DFT results

ZnO (F$\bar{4}$3m) | LDA | volume of the conventional unit cell (8 atoms) 92.01 Å³
Sc$_3$LaO$_6$ (P6$_3$/m) | PBE | volume of the conventional unit cell 276.6 Å³ | number of atoms in the cell 20
Mg$_4$K$_2$Cs$_2$SbAs$_3$ (I4mm) | optB88-vdW | volume of the conventional unit cell 732.9 Å³ | number of formula units Z 2
In$_4$Au$_3$Rb (P4/mmm) | r2SCAN | volume of the conventional unit cell (8 atoms) 205.0 Å³
D022 MoNi3 (I4/mmm) | OFR2 | volume of the conventional unit cell (Z = 2) 91.70 Å³
PtPdSr$_2$H$_8$ (C2/m) | r2SCAN | volume of the conventional unit cell (24 atoms) 296.0 Å³
CrNa$_3$B$_2$O$_6$ (P2$_1$/c) | PBE+U | volume of the conventional unit cell (24 atoms) 268.1 Å³
Sn (P6$_3$/mmc) | GFN1-xTB (tight binding) | volume of the conventional unit cell (8 atoms) 275.8 Å³
3R beta-CuCNS (R3m) | PET-OMAD-S (machine-learned potential) | volume of the conventional unit cell (hexagonal axes) 199.1 Å³ | number of formula units Z 3
LaCd2 (P6/mmm) | BEEF-vdW | volume of the conventional unit cell 83.45 Å³ | number of formula units Z 1
CsRbZrTe3 (C2/c) | r2SCAN+rVV10 | volume of the conventional unit cell 1013 Å³ | number of atoms in the cell 24
Na (I4/mmm) | PBEsol | volume of the conventional unit cell 72.56 Å³ | number of atoms in the cell 2
TiHfGe (P$\bar{6}$2m) | PBEsol | volume of the conventional unit cell 155.2 Å³ | number of formula units Z 3 | volume per atom 17.25 Å³
Al$_2$GaCuIr$_2$Ti$_3$ (Amm2) | r2SCAN | volume of the conventional unit cell 266.3 Å³ | number of atoms in the cell 18
Ni$_2$Ba$_3$O$_5$ (Immm) | CHGNet 0.3.0 (machine-learned potential) | volume of the conventional unit cell 340.8 Å³ | number of atoms in the cell 20 | volume per atom 17.04 Å³
simple cubic Sb | PBE | volume of the conventional unit cell (1 atom) 30.05 Å³
NiAgSrF$_6$ (P2$_1$/c) | r2SCAN+U | volume of the conventional unit cell 495.7 Å³ | number of atoms in the cell 36
PtSnTiS$_6$ (P3m1) | PET-MAD-S 1.6+D3(BJ) (machine-learned potential) | volume of the conventional unit cell (9 atoms) 181.1 Å³
Ag$_3$La$_2$ (Cmcm) | r2SCAN | volume of the conventional unit cell 528.2 Å³ | number of formula units Z 4 | volume per atom 26.41 Å³
InScSi$_2$O$_7$ (C2) | r2SCAN | volume of the conventional unit cell (Z = 2) 259.9 Å³ | volume per atom 11.81 Å³
rock-salt HfC (Fm-3m) | PBE | volume of the conventional unit cell (8 atoms) 101.1 Å³
TiScN$_2$ (R$\bar{3}$m) | LDA | volume of the conventional unit cell (hexagonal axes, 12 atoms) 118.7 Å³
K2GeTe4 (Pnma) | r2SCAN | volume of the conventional unit cell 1026 Å³ | number of atoms in the cell 28
BaCaTi2O6 (P4/mmm) | PET-MAD-S 1.6 (machine-learned potential) | volume of the conventional unit cell (10 atoms) 120.7 Å³